When Ti4MoCo5 in P4/mmm is calculated with r2SCAN meta-GGA, the convex hull distance ΔE_hull is 32 meV/atom, the cohesive energy is 5.09 eV/atom, the DOS at E_F is 0.56 per eV per atom, the bare linear specific-heat coefficient γ_b is 13.2 mJ/(mol K²) and the density is 7.23 g/cc.

When Zr₂MnZn in P4/mmm is calculated with PBEsol+DMFT, the linear specific heat coefficient γ is 7.904 mJ/(mol K²).

We ran r2SCAN+DMFT at 600 K with a fixed double counting on HoMgNi2As2 in P-3m1 (double counting: fixed, bands: r2scan, kelvin: 600) (remark: 4f levels left out) and found that its spectral weight on magnetic ions normalised to the total at the poorer edge of the DMFT energy gap, assigned 0 if there is no gap or a broad band sets it is 0.00 % and its electronic heat capacity coefficient by DMFT is 8.796 mJ/(mol K²).

We ran r2SCAN meta-GGA on BiCd2SbO6 in R3 and found that its phonon entropy S_ph(50 K) is 26 J/(mol K), its phonon entropy S_ph(100 K) is 78 J/(mol K), its phonon entropy S_ph(200 K) is 174 J/(mol K), its phonon entropy S_ph(298 K) is 250 J/(mol K), its phonon entropy S_ph(600 K) is 406 J/(mol K) and its phonon entropy S_ph(1000 K) is 529 J/(mol K).